formula; symmetry; case; expt.; method; remark; result
Cu2Pt3; No. 166; -; -; r²SCAN; -; "plasma frequency 7.14 eV; rms Fermi velocity 5.72 ×10⁵ m/s; resistivity times mean free path 6.61 ×10⁻¹⁶ Ω m²; lowest plasma frequency 5.46 eV; highest plasma frequency 7.85 eV; resistivity times mean free path along best axis 5.60 ×10⁻¹⁶ Ω m²"
AgCSO3F3; R-3; electrons; -; HSE06 + spin-orbit coupling; -; "Seebeck coefficient at 900 K (doping 1e+18 per cm³) -643 μV/K; Seebeck coefficient at 900 K (doping 1e+19 per cm³) -444 μV/K; Seebeck coefficient at 900 K (doping 1e+20 per cm³) -246 μV/K; Seebeck coefficient at 900 K (doping 1e+21 per cm³) -67 μV/K"
rocksalt plutonium monotelluride; -; -; -; r2SCAN+rVV10; -; "mean Bader charge (Pu) 1.34 e; mean Bader charge (Te) -1.34 e"
Br2Cl2Ta; No. 71; -; -; r2SCAN+rVV10; -; "quadrupole coupling size (Cl) 10.2 MHz; highest NQR line (Cl) 5.13 MHz"
CuNaS4Sm2; No. 63; -; -; HSE06; 4f levels left out; calculated band gap 1.8 eV
HfIn3Sc2; No. 123; (101) facet, 6.1 Å thick layer; -; r²SCAN; -; calculated band gap 0.0 eV
monoclinic tungsten(VI) oxide; No. 14; -; band gap = 2.6 eV (n-type); GW (G0W0@r2SCAN); -; calculated band gap 3.1 eV
Au3Ni4; No. 139; (100) facet, 4.1 Å thick layer; -; BEEF-vdW; -; "density of states within about 0.2 eV of the Fermi level 0.955 states/eV per atom; spin polarisation near the Fermi level -63.01 %; largest spin moment on one atom 0.773 μB"
LaSiZn; No. 194; (11-20) facet, 6.3 Å thick layer; -; HSE06; -; work function 3.6 eV
HfO8TiW2; No. 44; -; -; SevenNet-0 (machine-learned potential); -; lowest optical phonon at the zone centre (negative if imaginary) -199.2 cm⁻¹
AgSe2Tm; No. 19; Ag_i defect; -; HSE06; 4f levels left out; "transition level above valence band (+1/0) 2.01 eV; transition level below conduction band (+1/0) 0.04 eV"
beta-gallium(III) selenide; -; Va_Se defect, Wyck. 4a, frac. coords. 0.13 0.41 0.36; -; r2SCAN with HSE06 band edges; -; "zero phonon line (hole capture at charge -1) 1.79 eV; relaxation energy (hole capture at charge -1) 0.48 eV; mean phonon energy (hole capture at charge -1) 17 meV; lower bound on the Huang Rhys factor (hole capture at charge -1) 28.1; classical barrier to nonradiative capture (hole capture at charge -1) 0.91 eV; emission peak if radiative (hole capture at charge -1) 1.32 eV"
Br4NbOTl; No. 5; freestanding sheet, 1L nanosheet; -; optB88-vdW; -; surface electron affinity 5.8 eV
AlGa3InP5; No. 8; -; -; MACE-MPA-0+D3(BJ) (machine-learned potential); -; volume 21 Å³ per atom
Li2MnWO6; R3; -; -; r2SCAN+U; -; "energy above hull 55 meV/atom; density 6.13 g/cm³"
Cu2MoSe4; No. 111; Va_Se defect; -; HSE06; -; "transition level above valence band (+1/0) 0.15 eV; transition level below conduction band (+1/0) 1.21 eV"